Simulation summary

## Fe2AgKCl8 (space group P-3m1, #164)
r2SCAN+U+rVV10 shifted to the HSE06 gap results
E_onset (direct absorption, α = 1/μm): 3.18 eV
calculated absorption onset energy minus bandgap: 0.10 eV
E_onset (direct absorption, α = 10/μm): 3.35 eV
α_dir(589 nm): 0.00 per μm
photovoltaic efficiency limit of a 0.5 μm film from direct optical transitions: 2.9 %

## C14H24LiP (space group P-1)
r2SCAN+rVV10 shifted to the HSE06 gap results
E_onset (direct absorption, α = 1/μm): 5.48 eV
calculated absorption onset energy minus bandgap: 0.16 eV
E_onset (direct absorption, α = 10/μm): 5.85 eV
α_dir(589 nm): 0.00 per μm
photovoltaic efficiency limit of a 0.5 μm film from direct optical transitions: 0.0 %

## InPO4 (space group I-4, #82)
r2SCAN shifted to the HSE06 gap results
E_onset (direct absorption, α = 1/μm): 5.91 eV
calculated absorption onset energy minus bandgap: 0.61 eV
E_onset (direct absorption, α = 10/μm): 6.57 eV
α_dir(589 nm): 0.00 per μm
photovoltaic efficiency limit of a 0.5 μm film from direct optical transitions: 0.0 %

## VGaMgO4 (space group Imma, #74)
r2SCAN+U shifted to the HSE06 gap results
E_onset (direct absorption, α = 1/μm): 3.32 eV
calculated absorption onset energy minus bandgap: 0.29 eV
E_onset (direct absorption, α = 10/μm): 5.34 eV
α_dir(589 nm): 0.00 per μm
photovoltaic efficiency limit of a 0.5 μm film from direct optical transitions: 1.6 %

## BiTmCa2O6 (space group R3, #146)
r2SCAN shifted to the HSE06 gap results
remark: 4f levels left out
E_onset (direct absorption, α = 1/μm): 3.91 eV
calculated absorption onset energy minus bandgap: 0.18 eV
E_onset (direct absorption, α = 10/μm): 4.14 eV
α_dir(589 nm): 0.00 per μm
photovoltaic efficiency limit of a 0.5 μm film from direct optical transitions: 0.1 %

## BaAl2Sb2O7 (space group R32)
r2SCAN shifted to the HSE06 gap results
E_onset (direct absorption, α = 1/μm): 4.75 eV
calculated absorption onset energy minus bandgap: 0.30 eV
E_onset (direct absorption, α = 10/μm): 4.75 eV
α_dir(589 nm): 0.00 per μm
photovoltaic efficiency limit of a 0.5 μm film from direct optical transitions: 0.0 %

## MgHBr (space group Pbca)
r2SCAN+rVV10 shifted to the HSE06 gap results
E_onset (direct absorption, α = 1/μm): 5.46 eV
calculated absorption onset energy minus bandgap: 0.27 eV
E_onset (direct absorption, α = 10/μm): 5.85 eV
α_dir(589 nm): 0.00 per μm
photovoltaic efficiency limit of a 0.5 μm film from direct optical transitions: 0.0 %

## NbFeO4 (space group Pnc2, #30)
r2SCAN+U shifted to the HSE06 gap results
E_onset (direct absorption, α = 1/μm): 3.71 eV
calculated absorption onset energy minus bandgap: 0.09 eV
E_onset (direct absorption, α = 10/μm): 3.96 eV
α_dir(589 nm): 0.00 per μm
photovoltaic efficiency limit of a 0.5 μm film from direct optical transitions: 0.5 %